First-principles data

Formula, Symmetry, Method, Result
Y2CrZnC, P4/mmm, r²SCAN, field gradient Vzz (Y) -14.2 ×10²¹ V/m²; field gradient's asymmetry (Y) 0.32; field gradient Vzz (Cr) -15.7 ×10²¹ V/m²; field gradient's asymmetry (Cr) 0.00; quadrupole coupling size (Cr) 56.9 MHz; highest NQR line (Cr) 28.4 MHz
VMnIr2, Pmm2, r²SCAN, field gradient Vzz (V) -2.76 ×10²¹ V/m²; field gradient's asymmetry (V) 0.30; quadrupole coupling size (V) 3.48 MHz; highest NQR line (V) 0.738 MHz; field gradient Vzz (Mn) -2.17 ×10²¹ V/m²; field gradient's asymmetry (Mn) 0.72
PdPt14Ga, Amm2, r²SCAN, field gradient Vzz (Pd) 2.76 ×10²¹ V/m²; field gradient's asymmetry (Pd) 0.11; quadrupole coupling size (Pd) 44.0 MHz; highest NQR line (Pd) 13.2 MHz; field gradient Vzz (Ga) 1.21 ×10²¹ V/m²; field gradient's asymmetry (Ga) 0.71
W3FeB4, "Pmm2, orthorhombic", r²SCAN, field gradient Vzz (Fe) 3.62 ×10²¹ V/m²; field gradient's asymmetry (Fe) 0.50
LaYGa3, "Cmcm, orthorhombic", r²SCAN, field gradient Vzz (La) -3.38 ×10²¹ V/m²; field gradient's asymmetry (La) 0.87; quadrupole coupling size (La) 16.8 MHz; highest NQR line (La) 3.31 MHz; field gradient Vzz (Y) -2.23 ×10²¹ V/m²; field gradient's asymmetry (Y) 0.95
Ta2Ga3Al, C2/m, r²SCAN, field gradient Vzz (Al) 2.71 ×10²¹ V/m²; field gradient's asymmetry (Al) 0.12; quadrupole coupling size (Al) 9.61 MHz; highest NQR line (Al) 2.87 MHz
Ni6AlSb, P4/mmm, r²SCAN, field gradient Vzz (Al) -0.15 ×10²¹ V/m²; field gradient's asymmetry (Al) 0.00; quadrupole coupling size (Al) 0.548 MHz; highest NQR line (Al) 0.164 MHz; field gradient Vzz (Sb) 4.34 ×10²¹ V/m²; field gradient's asymmetry (Sb) 0.00
ZrSiSe, "P4/nmm, tetragonal", r²SCAN, field gradient Vzz (Se) -1.78 ×10²¹ V/m²; field gradient's asymmetry (Se) 0.00
Fe2AlSi, "P4/mmm, tetragonal", r²SCAN, field gradient Vzz (Si) 1.25 ×10²¹ V/m²; field gradient's asymmetry (Si) 0.00
Sr2InAl, Amm2, r²SCAN, field gradient Vzz (In) 12.5 ×10²¹ V/m²; field gradient's asymmetry (In) 0.03; quadrupole coupling size (In) 233 MHz; highest NQR line (In) 38.9 MHz; field gradient Vzz (Al) 2.12 ×10²¹ V/m²; field gradient's asymmetry (Al) 0.15
YSc2PdO, "P4/mmm, tetragonal", r²SCAN, field gradient Vzz (O) 0.46 ×10²¹ V/m²; field gradient's asymmetry (O) 0.00; quadrupole coupling size (O) 0.286 MHz; highest NQR line (O) 0.086 MHz
BaGaSn, P3m1, r²SCAN, field gradient Vzz (Ba) 1.84 ×10²¹ V/m²; field gradient's asymmetry (Ba) 0.00; quadrupole coupling size (Ba) 10.5 MHz; highest NQR line (Ba) 5.26 MHz; field gradient Vzz (Ga) 0.95 ×10²¹ V/m²; field gradient's asymmetry (Ga) 0.00
Cu2MgAlS4, I-42m, r²SCAN, field gradient Vzz (S) -4.47 ×10²¹ V/m²; field gradient's asymmetry (S) 0.16; quadrupole coupling size (S) 7.50 MHz; highest NQR line (S) 3.77 MHz
CoNi4Ir2, "C2/m, monoclinic", r²SCAN, field gradient Vzz (Co) 1.91 ×10²¹ V/m²; quadrupole coupling size (Co) 19.4 MHz; highest NQR line (Co) 4.16 MHz
CaBiO3, "C2/c, monoclinic", r²SCAN, field gradient Vzz (Ca) 3.25 ×10²¹ V/m²; field gradient's asymmetry (Ca) 0.80; quadrupole coupling size (Ca) 3.20 MHz; highest NQR line (Ca) 0.640 MHz
KYCdCl6, "P-31c, trigonal", r2SCAN+rVV10, field gradient Vzz (K) -0.136 ×10²¹ V/m²; field gradient's asymmetry (K) 0.00; quadrupole coupling size (K) 0.198 MHz; highest NQR line (K) 0.099 MHz; field gradient Vzz (Y) 0.48 ×10²¹ V/m²; field gradient's asymmetry (Y) 0.00
IrVSe4, "Cm, monoclinic", r2SCAN+rVV10, field gradient Vzz (V) -6.27 ×10²¹ V/m²; field gradient's asymmetry (V) 0.53; quadrupole coupling size (V) 7.88 MHz; highest NQR line (V) 1.64 MHz
MnTi2Te6, "P-3m1, trigonal", r2SCAN+rVV10, field gradient Vzz (Mn) -0.38 ×10²¹ V/m²; field gradient's asymmetry (Mn) 0.00; quadrupole coupling size (Mn) 3.00 MHz; highest NQR line (Mn) 0.901 MHz; field gradient Vzz (Ti) -2.63 ×10²¹ V/m²; field gradient's asymmetry (Ti) 0.00
Ba2ThI8, "C2/m, monoclinic", r2SCAN+rVV10, field gradient Vzz (Ba) -3.92 ×10²¹ V/m²; field gradient's asymmetry (Ba) 0.99; quadrupole coupling size (Ba) 22.4 MHz; highest NQR line (Ba) 12.9 MHz; field gradient Vzz (Th) -16.2 ×10²¹ V/m²; field gradient's asymmetry (Th) 0.04
CsTlGeSe2S, "P-1, triclinic", r2SCAN+rVV10, field gradient Vzz (Ge) 6.32 ×10²¹ V/m²; field gradient's asymmetry (Ge) 0.77; quadrupole coupling size (Ge) 30.0 MHz; highest NQR line (Ge) 4.75 MHz; field gradient Vzz (S) -14.2 ×10²¹ V/m²; field gradient's asymmetry (S) 0.65
FeSe2F2, "Cmmm, orthorhombic", r2SCAN+rVV10, field gradient Vzz (Fe) 1.68 ×10²¹ V/m²; field gradient's asymmetry (Fe) 0.07
BaSrMgAg, "Amm2, orthorhombic", r²SCAN, field gradient Vzz (Ag) 5.65 ×10²¹ V/m²; field gradient's asymmetry (Ag) 0.23
C28H32ClCuN8S4, "I-4, tetragonal", r2SCAN+rVV10, field gradient Vzz (Cu) 0.00 ×10²¹ V/m²; field gradient Vzz (S) 21.1 ×10²¹ V/m²; field gradient's asymmetry (S) 0.22; quadrupole coupling size (S) 35.3 MHz; highest NQR line (S) 17.8 MHz; field gradient Vzz (Cl) -2.62 ×10²¹ V/m²
Cs2RbPuCl6, P21/c, r2SCAN+U, field gradient Vzz (Cs) -2.75 ×10²¹ V/m²; field gradient's asymmetry (Cs) 0.22; quadrupole coupling size (Cs) 0.228 MHz; highest NQR line (Cs) 0.049 MHz; field gradient Vzz (Rb) 0.95 ×10²¹ V/m²; field gradient's asymmetry (Rb) 0.20